GGA-PBEsol predicts that trigonal Hg4Mg2STe5 (space group P3m1) has a unit-cell volume (12 atoms) of 388.6 Å³.

PET-MAD-S 1.6 (machine-learned potential) predicts that orthorhombic HgSe2Tl2 (space group Pbam) has a unit-cell volume (10 atoms) of 314.0 Å³.

GGA-PBEsol gives cubic Cl3FNa4 (space group Pm-3m) a cell volume of 161.5 Å³ and a number of atoms in the cell of 8.

r²SCAN gives Zr6Ti7B16 (space group Immm) a cell volume V of 651.9 Å³ and a number of formula units Z of 2.

r²SCAN predicts that cubic Gd4Ir3Pd (space group Im-3m) has a cell volume V of 332.8 Å³ and a number of formula units Z of 2.

MS2 gives tetragonal B2CIr2Y (space group I4/mmm) a volume of the conventional unit cell of 148.5 Å³ and a number of atoms in the cell of 12.

optB88-vdW gives α-Ta a cell volume V of 36.22 Å³ and a number of atoms in the cell of 2.

CHGNet 0.3.0 (machine-learned potential) gives HfMn6Sn6 (space group P6/mmm) a conventional cell volume of 226.0 Å³ and a number of atoms in the cell of 13.

GGA-PBE gives InAlZnO4 (space group R3m) a unit cell volume (hexagonal axes) of 242.9 Å³ and a number of atoms in the cell of 21.

PET-OMat-S (machine-learned potential) gives ScCoNiGe2 (space group I-4m2) a conventional cell volume of 149.7 Å³ and a number of atoms in the cell of 10.

MACE-MPA-0 (machine-learned potential) predicts that trigonal Cd2MgS6Zn3 (space group P31m) has a cell volume V (12 atoms) of 271.5 Å³.

r2SCAN+rVV10 predicts that monoclinic Se5SnZn3 (space group Pm) has a cell volume (Z = 8) of 1709 Å³.

PBE+D3(BJ) gives hexagonal CNa2O3 a unit cell volume (12 atoms) of 146.4 Å³.

r²SCAN gives orthorhombic N4Ru3W (space group Pmm2) a unit cell volume of 81.22 Å³, a number of atoms in the cell of 8 and a volume per atom of 10.15 Å³.

HSE gives orthorhombic NO2YZr (space group I212121) a cell volume (20 atoms) of 264.3 Å³.

GGA-PBEsol predicts that orthorhombic Ag2FeLa5 (space group Pbam) has a volume of the unit cell (16 atoms) of 450.6 Å³.

PBEsol+SOC predicts that Ga3AlP4 (space group P-43m) has a unit cell volume of 161.5 Å³ and a number of formula units Z of 1.

vdW-DF-cx gives monoclinic C7H4NiO2S7 (space group C2/c) a volume of the unit cell of 1193 Å³ and a number of atoms in the cell of 84.

r²SCAN predicts that tetragonal B4Ir4La (space group P42/n) has a volume of the unit cell (18 atoms) of 235.8 Å³.

r2SCAN+U predicts that triclinic MnNiO6Ti2 (space group P1) has a volume of the unit cell of 210.8 Å³ and a number of atoms in the cell of 20.

GGA-PBEsol predicts that tetragonal AuLa2Sb (space group P4/mmm) has a volume of the unit cell (4 atoms) of 110.2 Å³.

PBE+D2 predicts that scacchite (Cl2Mn) (space group R-3m) (remark: not the ground state) has a volume of the conventional unit cell (hexagonal axes, 9 atoms) of 204.2 Å³.

r²SCAN predicts that tetragonal As32Be16Ge7RuSn8 (space group P-4) has a unit-cell volume (Z = 1) of 1341 Å³ and a volume per atom of 20.95 Å³.

GGA-PBE predicts that tetragonal AgLi2Sn2 (space group I41/amd) has a cell volume of 437.7 Å³ and a number of formula units Z of 4.